Simulation summary

Fe₅Pd (Cmmm, orthorhombic) | DFT-r2SCAN | unit cell volume 149.8 Å³ | number of formula units Z 2
B3 magnesia | AM05 | unit-cell volume (Z = 4) 96.61 Å³
Fe₅Ni₇ (P4/mmm, tetragonal) | DFT-r2SCAN | unit cell volume (12 atoms) 132.7 Å³
TiSiC₂ (P3m1, trigonal) | PET-OMAD-S (machine-learned potential) | unit cell volume 92.95 Å³ | number of atoms in the cell 8 | volume per atom 11.62 Å³
Tl₃AsSe₃ (thallium arsenic selenide) (R3m, rhombohedral) | DFT-PBEsol | conventional cell volume (hexagonal axes) 584.6 Å³ | number of formula units Z 3
MgRuIn₂ (Cmcm, orthorhombic) | DFT-r2SCAN | volume of the conventional unit cell (Z = 4) 313.7 Å³
ScInN₂ (P4/mmm, tetragonal) | PET-OMAD-S (machine-learned potential) | conventional cell volume 47.66 Å³ | number of formula units Z 1 | volume per atom 11.91 Å³
ZrS3 (P21/m) | PET-MAD-S 1.6+D3(BJ) (machine-learned potential) | volume of the conventional unit cell (Z = 2) 166.6 Å³ | volume per atom 20.83 Å³
Pb₆S₅ (C2/m, monoclinic) | r2SCAN+rVV10 | volume of the unit cell 599.3 Å³ | number of formula units Z 2
Ti5Cu (Cmmm) | DFT-r2SCAN | volume of the unit cell (Z = 2) 193.3 Å³
Mg₃Ga₈Se₉S₆ (P1, triclinic) | DFT-r2SCAN | unit cell volume 631.3 Å³ | number of formula units Z 1
SnP₂S₇ (C2, monoclinic) | r2SCAN+rVV10 | volume of the unit cell (20 atoms) 526.8 Å³ | volume per atom 26.34 Å³
Mg₃ZnS₄ (I-42m, tetragonal) | r2SCAN+rVV10 | unit cell volume (16 atoms) 347.2 Å³
HfZrN₂O (I4mm, tetragonal) | BEEF-vdW | conventional cell volume 177.8 Å³ | number of formula units Z 2
Cr₆NiPt (Pm-3, cubic) | DFT-HSE06 | unit cell volume (8 atoms) 93.76 Å³
U₂MoWB₈ (Amm2, orthorhombic) | PET-OMat-S (machine-learned potential) | conventional cell volume (24 atoms) 250.6 Å³
Cu4SiAs2P6 (C2/c) | DFT-HSE06 | cell volume (Z = 4) 901.7 Å³
WCoCu (Imm2) | DFT-HSE06 | conventional cell volume 73.80 Å³ | number of atoms in the cell 6
La₂CrC₄ (Ibam, orthorhombic) | DFT-PBE | cell volume V 431.2 Å³ | number of formula units Z 4
GaV4Se8 (R3m) | DFT-PBE | volume of the conventional unit cell (hexagonal axes, 39 atoms) 798.7 Å³
B2 MgAu (Pm-3m, cubic) | DFT-PBE | cell volume V (Z = 1) 36.14 Å³
Sr₂MnCrAsO₃ (P4/nmm, tetragonal) | DFT-r2SCAN | unit cell volume 251.2 Å³ | number of formula units Z 2
Hf₅H₃ (R-3m, rhombohedral) | DFT-r2SCAN | cell volume V (hexagonal axes, Z = 6) 710.9 Å³
TaReO₆ (R-3, rhombohedral) | r2SCAN+rVV10 | unit cell volume (hexagonal axes, 24 atoms) 305.8 Å³